DFT results

With r²SCAN, we obtain for the (11-20) surface plane of NbMn₂ in P6₃/mmc a surface formation energy of 2.2 J/m².
With r2SCAN+rVV10, we obtain for Sr2GaBiAs in P21/m a centroid of the occupied Bi 6p PDOS (EF = 0) of -2.49 eV, an occupation n_4s per As atom of 1.7, a centroid of the occupied As 4s PDOS (EF = 0) of -10.58 eV, an occupation n_4p per As atom of 4.5 and a centroid of the occupied As 4p PDOS (EF = 0) of -2.32 eV.
With rMS-RPBEl, we obtain for NbPd₂ in I4/mmm a formation energy of -0.4 eV/atom.
With r2SCAN+rVV10, we obtain for FeRuP₃ in Pmn2₁ a site magnetic moment (max.) of 1.13 μB, a magnetisation μ0M of 0.00 T, an abs((N_↑ − N_↓)/(N_↑ + N_↓)) at EF of 19 % and an energy by which FM order is favored over the best competing order of -60 meV per magnetic atom.
With HSE, we obtain for Mn₂HfO₆ in P-31m a computed energy gap of 3.6 eV.
Calculations on Sc2MgSiC in P4/mmm with r²SCAN yield an unscreened plasma energy of the conduction electrons of 2.00 eV, a minimum unscreened plasma energy over polarizations of 1.87 eV, an energy of the lowest-lying plasmon of 12.69 eV, a solar absorptivity of the opaque material of 53 %, a daylight transmission at 10 nm thickness of 23 % and a width of the photon-energy range with hyperbolic dispersion of 0.00 eV.
With r2SCAN+rVV10, we obtain for CuIn₂AsTe₂ in I-4m2 a K/μ of 2.31, a speed of longitudinal sound waves of 3.82 km s⁻¹, a vt of 2.00 km s⁻¹, an average sound speed v_avg of 2.24 km s⁻¹, a Debye temp. of 216 K and a minimal lattice thermal conductivity (k_min) of 0.46 W/(m·K).
With r²SCAN, we obtain for Y₂MnScS₆ in P2₁/c an energy separation to the next valence band of the same spin of 0.00 eV.